Simulation summary

[r²SCAN] La2NbO5 in Pnma: m(Nb) = 0.28 μB
[r²SCAN] KNaRhO3 in C2/m: m(Rh) = 0.49 μB
[r2SCAN+U] NaUVO5 in C2/c: m(U) = 1.00 μB, m(V) = 0.66 μB
[r2SCAN+rVV10] La8PtAs3Te4 in R-3m: m(Pt) = 0.03 μB
[r²SCAN] ZnIrF6 in R-3: m(Ir) = 0.52 μB, m(F) = 0.04 μB
[r²SCAN] ZrFe4Rh in F-43m: m(Zr) = -0.47 μB, m(Fe) = 2.72 μB, m(Rh) = 0.94 μB
[r2SCAN+rVV10] BaAgAmS3 in C2/m: m(Am) = 5.89 μB
[r2SCAN+rVV10] K2Pu2SnS6 in C2/m: m(Pu) = 4.70 μB, m(Sn) = 0.04 μB
[r2SCAN+rVV10] U3Sb4 in I-43d: m(Sb) = -0.04 μB
[r²SCAN] NiRhPtZn in F-43m: m(Ni) = 1.10 μB, m(Rh) = 0.69 μB, m(Pt) = 0.27 μB
[r²SCAN] Li3CeY2Se6 in C2/m: m(Ce) = 1.01 μB
[r²SCAN] Li2EuGeO4 in I-42m: m(Eu) = 6.74 μB
[r²SCAN] Ni5PdGa2 in Pbam: m(Pd) = 0.08 μB
[r²SCAN] TaCo4B2 in Cmmm: m(B) = -0.05 μB
[r2SCAN+U] Mg2InWO6 in P1: m(W) = 0.41 μB
[r2SCAN+rVV10] Cs2IrBr2F4 in I4/mmm: m(Ir) = 0.52 μB, m(F) = 0.06 μB
[r²SCAN] GdTa4O12 in Pm: m(Gd) = 6.87 μB
[r²SCAN] NiPt8Au2 in C2/m: m(Ni) = 1.24 μB
[r²SCAN] Ba4AuGa in C2/c: m(Au) = -0.05 μB, m(Ga) = 0.04 μB
[r2SCAN+U] Fr3UBr6 in P21/c: m(U) = 2.79 μB
[r2SCAN+U+rVV10] KVCl5 in Imm2: m(V) = 0.93 μB
[r2SCAN+rVV10] C4H14Cl2N2OV in C2/c: m(V) = 0.67 μB, m(O) = -0.10 μB
[r²SCAN] Na3YbF7 in Cm: m(Yb) = 1.29 μB
[r2SCAN+U+rVV10] Rb3TiCl6 in P-1: m(Ti) = 0.83 μB